DFT results

formula; symmetry; functional; result
LaVSn; P4/nmm; r2SCAN; "La 5d partial density of states at the Fermi level per eV per La atom 0.40; La 4f partial density of states at the Fermi level per eV per La atom 0.029; V 3d partial density of states at the Fermi level per eV per V atom 0.15; Sn 5s partial density of states at the Fermi level per eV per Sn atom 0.002; Sn 5p partial density of states at the Fermi level per eV per Sn atom 0.12"
Ga8Pd2Rh; C2/m; r2SCAN; "Rh 4d partial density of states at the Fermi level per eV per Rh atom 0.33; Pd 4d partial density of states at the Fermi level per eV per Pd atom 0.22; Ga 4s partial density of states at the Fermi level per eV per Ga atom 0.068; Ga 4p partial density of states at the Fermi level per eV per Ga atom 0.26"
PdRuLa2N; P4/mmm; r2SCAN; "La 5d partial density of states at the Fermi level per eV per La atom 0.37; La 4f partial density of states at the Fermi level per eV per La atom 0.049; Ru 4d partial density of states at the Fermi level per eV per Ru atom 0.54; Pd 4d partial density of states at the Fermi level per eV per Pd atom 0.13; N 2p partial density of states at the Fermi level per eV per N atom 0.13"
Ga4AuCu3Y2; P-4m2; r2SCAN; "Y 4d partial density of states at the Fermi level per eV per Y atom 0.81; Cu 3d partial density of states at the Fermi level per eV per Cu atom 0.13; Au 5d partial density of states at the Fermi level per eV per Au atom 0.13; Ga 4s partial density of states at the Fermi level per eV per Ga atom 0.046; Ga 4p partial density of states at the Fermi level per eV per Ga atom 0.41"
CuPd2Sc3; P-3m1; r2SCAN; "Sc 3d partial density of states at the Fermi level per eV per Sc atom 0.75; Pd 4d partial density of states at the Fermi level per eV per Pd atom 0.19; Cu 3d partial density of states at the Fermi level per eV per Cu atom 0.12"
Al4CoBa; Pmma; r2SCAN; "Ba 5d partial density of states at the Fermi level per eV per Ba atom 0.45; Co 3d partial density of states at the Fermi level per eV per Co atom 0.76; Al 3p partial density of states at the Fermi level per eV per Al atom 0.29"
Ru2FeTa3; Cmmm; r2SCAN; "Ta 5d partial density of states at the Fermi level per eV per Ta atom 0.49; Fe 3d partial density of states at the Fermi level per eV per Fe atom 0.28; Ru 4d partial density of states at the Fermi level per eV per Ru atom 0.38"
BaIrAs2; Cmcm; r2SCAN; "Ba 5d partial density of states at the Fermi level per eV per Ba atom 0.21; Ir 5d partial density of states at the Fermi level per eV per Ir atom 0.44; As 4s partial density of states at the Fermi level per eV per As atom 0.023; As 4p partial density of states at the Fermi level per eV per As atom 0.30"
YbPuGe2O7; C2; r2SCAN+U; "Yb 5d partial density of states at the Fermi level per eV per Yb atom 0.010; Yb 4f partial density of states at the Fermi level per eV per Yb atom 3.72; Pu 6d partial density of states at the Fermi level per eV per Pu atom 0.025; Pu 5f partial density of states at the Fermi level per eV per Pu atom 3.73; Ge 4s partial density of states at the Fermi level per eV per Ge atom 0.006; Ge 4p partial density of states at the Fermi level per eV per Ge atom 0.006"
TlK2TeS; P2_1/m; r2SCAN+rVV10; "Tl 6s partial density of states at the Fermi level per eV per Tl atom 0.15; Tl 6p partial density of states at the Fermi level per eV per Tl atom 0.060; Te 5s partial density of states at the Fermi level per eV per Te atom 0.014; Te 5p partial density of states at the Fermi level per eV per Te atom 0.25; S 3p partial density of states at the Fermi level per eV per S atom 0.083"
Ca5Ge3F; I4/mcm; r2SCAN; "Ca 3d partial density of states at the Fermi level per eV per Ca atom 0.27; Ge 4s partial density of states at the Fermi level per eV per Ge atom 0.002; Ge 4p partial density of states at the Fermi level per eV per Ge atom 0.75; F 2p partial density of states at the Fermi level per eV per F atom 0.008"
Ga2CuMg3; Pnma; r2SCAN; "Cu 3d partial density of states at the Fermi level per eV per Cu atom 0.075; Ga 4s partial density of states at the Fermi level per eV per Ga atom 0.051; Ga 4p partial density of states at the Fermi level per eV per Ga atom 0.52"